First-principles data

1. tetragonal ZrAu₄ (#87): rev-vdW-DF2 unit-cell volume (Z = 2) 180.5 Å³, volume per atom 18.05 Å³
2. monoclinic Ti₄Ta₃Nb₄ (#12): r2SCAN meta-GGA cell volume V 390.3 Å³, number of atoms in the cell 22, volume per atom 17.74 Å³
3. Ca3AsN (Pm-3m): r2SCAN+rVV10 unit cell volume (5 atoms) 105.3 Å³, volume per atom 21.07 Å³
4. BiSb7Te12 (C2/m): r2SCAN+rVV10 volume of the unit cell (Z = 4) 2650 Å³
5. orthorhombic Ge₂P₂S (#36): r2SCAN meta-GGA cell volume 437.4 Å³, number of formula units Z 4, volume per atom 21.87 Å³
6. trigonal Li₂ZrF₆: BEEF-vdW unit cell volume (9 atoms) 106.4 Å³, volume per atom 11.82 Å³
7. ZnCo2In (P4/mmm): rMS-RPBEl unit cell volume (Z = 1) 53.00 Å³
8. FeTiV4O12 (C2): r2SCAN+U volume of the conventional unit cell 491.0 Å³, number of atoms in the cell 36
9. monoclinic SnSi₅Ge₆ (#8): GFN1-xTB (tight binding) unit cell volume 570.9 Å³, number of atoms in the cell 24
10. cubic Li₂AgIn (#216): r2SCAN meta-GGA volume of the unit cell (Z = 4) 280.2 Å³
11. rhombohedral KClF₆ (#148): PET-MAD-S 1.6 (machine-learned potential) conventional cell volume (hexagonal axes) 331.9 Å³, number of formula units Z 3
12. hexagonal BaTaTe₃ (#194): DFT (PBE) unit cell volume 332.9 Å³, number of atoms in the cell 10
13. monoclinic ScNbO₄ (#15): HSE06 hybrid DFT unit cell volume (24 atoms) 262.2 Å³
14. tetragonal CsRbMnHgF₆ (#119): DFT (PBEsol) cell volume 393.2 Å³, number of formula units Z 2
15. ScPtPd2 (P4/mmm): r2SCAN meta-GGA volume of the conventional unit cell 62.80 Å³, number of atoms in the cell 4
16. tetragonal Pt₈Li (#139): HSE06 hybrid DFT unit cell volume 264.0 Å³, number of formula units Z 2
17. tetragonal Sc₂SiTe (#141): HSE06 hybrid DFT unit-cell volume 368.6 Å³, number of atoms in the cell 16, volume per atom 23.04 Å³
18. trigonal CaCd₂Sb₂ (#164): r2SCAN+rVV10 volume of the unit cell (5 atoms) 142.1 Å³
19. ThRu2P2 (Pnma): HSE06+D3 cell volume 311.0 Å³, number of atoms in the cell 20, volume per atom 15.55 Å³
20. W3Ru (Pm-3n): r2SCAN meta-GGA cell volume V 124.1 Å³, number of atoms in the cell 8
21. orthorhombic TiNbCu₄ (#71): DFT (PBEsol) (remark: doubtful: it relaxed to a cell whose proportions differ from the given one's by over 8%) unit cell volume (12 atoms) 155.9 Å³
22. Ge3C (P63mc): PET-OMat-S (machine-learned potential) unit-cell volume (Z = 2) 140.8 Å³, volume per atom 17.60 Å³
23. trigonal Cs₃RbNa₂BiAs (#156): HSE06 hybrid DFT cell volume V 348.6 Å³, number of formula units Z 1, volume per atom 43.58 Å³
24. monoclinic ordered HgS₀.₇₅Te₀.₁₂₅Se₀.₁₂₅ (#8): Stillinger-Weber (force field) unit cell volume (32 atoms) 845.6 Å³, volume per atom 26.42 Å³